Calculated properties

orthorhombic NiSrF₅ (P2₁2₁2₁, No. 19) was studied in r2SCAN+U, where its zz component of the Sr electric-field-gradient tensor in its principal axis system equals 2.76 ×10²¹ V/m², its η of the EFG at Sr equals 0.82, its absolute value of eQV_zz/h at the strontium nucleus equals 20.3 MHz, its highest Sr NQR frequency equals 3.20 MHz, its zz component of the Ni electric-field-gradient tensor in its principal axis system equals -10.5 ×10²¹ V/m² and its η of the EFG at Ni equals 0.24.
Sc4HfZr (C2/c) was studied in r2SCAN, where its zz component of the Hf electric-field-gradient tensor in its principal axis system equals -14.3 ×10²¹ V/m², its η of the EFG at Hf equals 0.22, its absolute value of eQV_zz/h at the hafnium nucleus equals 1168 MHz, its highest Hf NQR frequency equals 249 MHz, its zz component of the Zr electric-field-gradient tensor in its principal axis system equals -6.83 ×10²¹ V/m² and its η of the EFG at Zr equals 0.49.
tetragonal CeOS (P4/nmm, No. 129) was studied in r2SCAN, where its zz component of the O electric-field-gradient tensor in its principal axis system equals 0.70 ×10²¹ V/m², its η of the EFG at O equals 0.00, its absolute value of eQV_zz/h at the oxygen nucleus equals 0.436 MHz, its highest O NQR frequency equals 0.131 MHz, its zz component of the S electric-field-gradient tensor in its principal axis system equals -2.14 ×10²¹ V/m² and its η of the EFG at S equals 0.00.
trigonal molybdenum sulfoselenide (P3̄m1, No. 164) was studied in r2SCAN+rVV10, where its zz component of the S electric-field-gradient tensor in its principal axis system equals -5.54 ×10²¹ V/m², its η of the EFG at S equals 0.00, its absolute value of eQV_zz/h at the sulfur nucleus equals 9.30 MHz and its highest S NQR frequency equals 4.65 MHz.
monoclinic (C₂H₁₀N₂)Br₂ (C2/m, No. 12) was studied in r2SCAN+rVV10, where its zz component of the C electric-field-gradient tensor in its principal axis system equals 3.72 ×10²¹ V/m², its η of the EFG at C equals 0.39, its zz component of the N electric-field-gradient tensor in its principal axis system equals 2.16 ×10²¹ V/m², its η of the EFG at N equals 0.31, its absolute value of eQV_zz/h at the nitrogen nucleus equals 1.07 MHz and its highest N NQR frequency equals 0.885 MHz.
hexagonal NiNdP (P6₃/mmc, No. 194) was studied in r2SCAN, where its zz component of the Ni electric-field-gradient tensor in its principal axis system equals 6.18 ×10²¹ V/m², its η of the EFG at Ni equals 0.00, its absolute value of eQV_zz/h at the nickel nucleus equals 24.2 MHz, its highest Ni NQR frequency equals 12.1 MHz, its zz component of the P electric-field-gradient tensor in its principal axis system equals -0.94 ×10²¹ V/m² and its η of the EFG at P equals 0.00.
monoclinic PtRhGe₄ (C2/c, No. 15) was studied in r2SCAN, where its zz component of the Rh electric-field-gradient tensor in its principal axis system equals -2.06 ×10²¹ V/m².
Within r2SCAN, orthorhombic Au₃Sr₂As (Fmmm, No. 69) is found to have a zz component of the As electric-field-gradient tensor in its principal axis system of -12.9 ×10²¹ V/m², a η of the EFG at As of 0.05, an absolute value of eQV_zz/h at the arsenic nucleus of 96.8 MHz and a highest As NQR frequency of 48.4 MHz.
Within r2SCAN, monoclinic ScCa₂SbO₆ (C2/m, No. 12) is found to have a zz component of the Ca electric-field-gradient tensor in its principal axis system of -2.74 ×10²¹ V/m², a η of the EFG at Ca of 0.47, an absolute value of eQV_zz/h at the calcium nucleus of 2.70 MHz, a highest Ca NQR frequency of 0.565 MHz, a zz component of the Sc electric-field-gradient tensor in its principal axis system of -0.97 ×10²¹ V/m² and a η of the EFG at Sc of 0.47.
Within r2SCAN, K2PbO3 (P63/mcm) is found to have a zz component of the Pb electric-field-gradient tensor in its principal axis system of 5.32 ×10²¹ V/m², a η of the EFG at Pb of 0.00, a zz component of the O electric-field-gradient tensor in its principal axis system of -9.06 ×10²¹ V/m², a η of the EFG at O of 0.82, an absolute value of eQV_zz/h at the oxygen nucleus of 5.61 MHz and a highest O NQR frequency of 1.53 MHz.
monoclinic AgTl₃F₆ (C2/m, No. 12) was studied in r2SCAN, where its zz component of the Ag electric-field-gradient tensor in its principal axis system equals 3.16 ×10²¹ V/m² and its η of the EFG at Ag equals 0.39.
Within r2SCAN+rVV10, triclinic C₂₂H₁₈CuLu₂N₂O₁₈ (P1̄, No. 2) is found to have a zz component of the N electric-field-gradient tensor in its principal axis system of -5.81 ×10²¹ V/m², a η of the EFG at N of 0.09, an absolute value of eQV_zz/h at the nitrogen nucleus of 2.87 MHz, a highest N NQR frequency of 2.22 MHz, a zz component of the Lu electric-field-gradient tensor in its principal axis system of 5.83 ×10²¹ V/m² and a η of the EFG at Lu of 0.48.
monoclinic RuBiS (P2₁/c, No. 14) was studied in r2SCAN, where its zz component of the Bi electric-field-gradient tensor in its principal axis system equals 89.0 ×10²¹ V/m², its η of the EFG at Bi equals 0.14, its absolute value of eQV_zz/h at the bismuth nucleus equals 908 MHz, its highest Bi NQR frequency equals 151 MHz, its zz component of the Ru electric-field-gradient tensor in its principal axis system equals -6.04 ×10²¹ V/m² and its η of the EFG at Ru equals 0.17.
Within r2SCAN+U, monoclinic TaCoLaBaO₆ (Cm, No. 8) is found to have a zz component of the Ba electric-field-gradient tensor in its principal axis system of -6.40 ×10²¹ V/m², a η of the EFG at Ba of 0.66, an absolute value of eQV_zz/h at the barium nucleus of 36.5 MHz, a highest Ba NQR frequency of 19.5 MHz, a zz component of the La electric-field-gradient tensor in its principal axis system of -7.32 ×10²¹ V/m² and a η of the EFG at La of 0.32.
orthorhombic Zn₂RhSr₃ (Pnma, No. 62) was studied in r2SCAN, where its zz component of the Rh electric-field-gradient tensor in its principal axis system equals 3.58 ×10²¹ V/m² and its η of the EFG at Rh equals 0.36.
Within r2SCAN, Li3As (P63/mmc) is found to have a zz component of the As electric-field-gradient tensor in its principal axis system of 2.72 ×10²¹ V/m², a η of the EFG at As of 0.00, an absolute value of eQV_zz/h at the arsenic nucleus of 20.5 MHz and a highest As NQR frequency of 10.2 MHz.
tetragonal La₈Ge₅Te (I4̄, No. 82) was studied in r2SCAN, where its zz component of the Te electric-field-gradient tensor in its principal axis system equals 6.35 ×10²¹ V/m² and its η of the EFG at Te equals 0.00.
Within r2SCAN, monoclinic K₂OHCl (P2₁/m, No. 11) is found to have a zz component of the O electric-field-gradient tensor in its principal axis system of 14.4 ×10²¹ V/m², a η of the EFG at O of 0.06, an absolute value of eQV_zz/h at the oxygen nucleus of 8.91 MHz, a highest O NQR frequency of 2.67 MHz, a zz component of the H electric-field-gradient tensor in its principal axis system of 4.61 ×10²¹ V/m² and a η of the EFG at H of 0.01.
Within r2SCAN+U, orthorhombic VNiNa₂F₇ (Imma, No. 74) is found to have a zz component of the Ni electric-field-gradient tensor in its principal axis system of -2.81 ×10²¹ V/m², a η of the EFG at Ni of 0.01, an absolute value of eQV_zz/h at the nickel nucleus of 11.0 MHz, a highest Ni NQR frequency of 5.51 MHz, a zz component of the V electric-field-gradient tensor in its principal axis system of 8.23 ×10²¹ V/m² and a η of the EFG at V of 0.71.
tetragonal Pd₆FeV (P4/mmm, No. 123) was studied in r2SCAN, where its zz component of the V electric-field-gradient tensor in its principal axis system equals -1.63 ×10²¹ V/m², its η of the EFG at V equals 0.00, its absolute value of eQV_zz/h at the vanadium nucleus equals 2.05 MHz, its highest V NQR frequency equals 0.440 MHz, its zz component of the Fe electric-field-gradient tensor in its principal axis system equals 0.98 ×10²¹ V/m² and its η of the EFG at Fe equals 0.00.
Within r2SCAN, cubic InRbFr₂F₆ (Fm3̄m, No. 225) is found to have a zz component of the Fr electric-field-gradient tensor in its principal axis system of 0.00 ×10²¹ V/m², a zz component of the Rb electric-field-gradient tensor in its principal axis system of 0.00 ×10²¹ V/m², a zz component of the In electric-field-gradient tensor in its principal axis system of 0.00 ×10²¹ V/m², a zz component of the F electric-field-gradient tensor in its principal axis system of 6.34 ×10²¹ V/m² and a η of the EFG at F of 0.00.
rhombohedral Mn₅Ca₂Ba₇O₂₀ (R3̄m, No. 166) was studied in r2SCAN+U, where its zz component of the Ca electric-field-gradient tensor in its principal axis system equals -0.196 ×10²¹ V/m², its η of the EFG at Ca equals 0.01, its absolute value of eQV_zz/h at the calcium nucleus equals 0.193 MHz and its highest Ca NQR frequency equals 0.041 MHz.
Within r2SCAN, tetragonal PdMgCaGe₂ (I4̄m2, No. 119) is found to have a zz component of the Ge electric-field-gradient tensor in its principal axis system of -6.89 ×10²¹ V/m², a η of the EFG at Ge of 0.07, an absolute value of eQV_zz/h at the germanium nucleus of 32.7 MHz and a highest Ge NQR frequency of 5.44 MHz.
orthorhombic In₃ZnY₂ (Pmm2, No. 25) was studied in r2SCAN, where its zz component of the Zn electric-field-gradient tensor in its principal axis system equals 3.57 ×10²¹ V/m², its η of the EFG at Zn equals 0.10, its absolute value of eQV_zz/h at the zinc nucleus equals 10.5 MHz and its highest Zn NQR frequency equals 3.15 MHz.